Computed values

Q: What does DFT-r2SCAN give for Li4Zn3Al [P-4m2, #115]?
A: The unit cell volume (8 atoms) is 115.8 Å³.

Q: What does DFT-r2SCAN give for TaZr2W4Al [P4/mmm]?
A: The unit cell volume (Z = 1) is 139.5 Å³.

Task: estimate the DFT-PBE result for Cs2Sr8Si3S5 [Fmm2].
Answer: unit cell volume 2404 Å³, number of atoms in the cell 72 and volume per atom 33.39 Å³

Q: What does SCAN+rVV10 give for GaAlTe3 [Cmc2_1, #36]?
A: The unit cell volume is 584.9 Å³, the number of atoms in the cell is 20 and the volume per atom is 29.25 Å³.

Task: estimate the BEEF-vdW result for BaCaIrAgN [Imma].
Answer: unit cell volume 466.5 Å³ and number of atoms in the cell 20

Task: estimate the PET-OMAD-S (machine-learned potential) result for Cu2ZnPbS4 [Pmn21].
Answer: unit cell volume (Z = 2) 322.3 Å³ and volume per atom 20.15 Å³

Q: What does DFT-r2SCAN give for BaLa2BeO5 [P2_1/c, #14]?
A: The unit cell volume is 507.2 Å³ and the number of formula units Z is 4.

Q: What does DFT-PBE give for CaY3H6 [R-3m, #166]?
A: The unit cell volume (hexagonal axes) is 431.1 Å³, the number of atoms in the cell is 30 and the volume per atom is 14.37 Å³.

Task: estimate the DFT-r2SCAN result for Ba3In2O5F2 [I4/mmm].
Answer: unit cell volume (Z = 2) 400.8 Å³ and volume per atom 16.70 Å³

Task: estimate the DFT-PBE result for TiTaAl4 [Amm2].
Answer: unit cell volume 195.9 Å³, number of atoms in the cell 12 and volume per atom 16.33 Å³

Q: What does PET-OMat-S (machine-learned potential) give for Li2Mg4PtNi [R-3m, #166]?
A: The unit cell volume (hexagonal axes, 24 atoms) is 389.2 Å³.

Task: estimate the r2SCAN+D3(BJ) result for ZnIn2Se4 [I-4].
Answer: unit cell volume (Z = 2) 375.5 Å³ and volume per atom 26.82 Å³

Q: What does BLYP give for LiIrTe2 [P-3m1, #164]?
A: The unit cell volume is 95.52 Å³ and the number of formula units Z is 1.

Task: estimate the PET-MAD-S 1.6 (machine-learned potential) result for Ga4SbAs3 [P-43m].
Answer: unit cell volume 194.4 Å³ and number of formula units Z 1

Task: estimate the DFT-r2SCAN result for Ag2Cd [C2/c].
Answer: unit cell volume 218.2 Å³ and number of atoms in the cell 12

Q: What does DFT-r2SCAN give for Ce6GdTh [I4mm, #107]?
A: The unit cell volume (16 atoms) is 476.5 Å³.

Q: What does DFT-PBEsol give for Ce2O3 [P-3m1]?
A: The unit cell volume (5 atoms) is 73.76 Å³ and the volume per atom is 14.75 Å³.

Q: What does SOGGA give for Ta2Ga [I4/mmm, #139]?
A: The unit cell volume is 99.72 Å³ and the number of formula units Z is 2.

Q: What does DFT-r2SCAN give for MgScHf2N4 [I-4m2]?
A: The unit cell volume is 180.0 Å³ and the number of formula units Z is 2.

Q: What does DFT-r2SCAN give for ZrTiMo [Imma, #74]?
A: The unit cell volume (12 atoms) is 221.9 Å³ and the volume per atom is 18.49 Å³.

Task: estimate the DFT-r2SCAN result for Cs2VMnF6 [Fm-3m, #225].
Answer: unit cell volume 632.6 Å³, number of atoms in the cell 40 and volume per atom 15.81 Å³

Task: estimate the DFT-r2SCAN result for KAuAl2Te4 [I41/acd].
Answer: unit cell volume 4408 Å³ and number of formula units Z 16

Task: estimate the PET-OMAD-S+D3(BJ) (machine-learned potential) result for Hf3ZrSe8 [C2/m, #12].
Answer: unit cell volume 559.9 Å³, number of formula units Z 2 and volume per atom 23.33 Å³

Q: What does PET-OMat-S (machine-learned potential) give for CsCl-type ZrZn?
A: The unit cell volume (2 atoms) is 37.26 Å³ and the volume per atom is 18.63 Å³.

Task: estimate the PET-MAD-S 1.6 (machine-learned potential) result for LuScIn2 [P4/mmm, #123].
Answer: unit cell volume (Z = 1) 93.96 Å³

Q: What does optB86b-vdW give for body-centered cubic W?
A: The unit cell volume is 31.64 Å³ and the number of atoms in the cell is 2.

Q: What does DFT-r2SCAN give for Ba2YNbO6 [Pn-3, #201]?
A: The unit cell volume is 605.6 Å³ and the number of formula units Z is 4.

Q: What does DFT-r2SCAN give for CaSc2Te4 [C2/m, #12]?
A: The unit cell volume (14 atoms) is 447.4 Å³.

Q: What does PET-OMAD-S (machine-learned potential) give for Sr2Al3 [Cmcm, #63]?
A: The unit cell volume (20 atoms) is 572.1 Å³.

Task: estimate the DFT-PBE result for CdZnS2 [P3m1].
Answer: unit cell volume 92.24 Å³ and number of atoms in the cell 4

Q: What does DFT-PBEsol give for Nb [Fm-3m]?
A: The unit cell volume is 72.42 Å³ and the number of atoms in the cell is 4.

Q: What does r2SCAN+U give for MnInO2(BO3) [P-1, #2]?
A: The unit cell volume is 483.8 Å³ and the number of atoms in the cell is 48.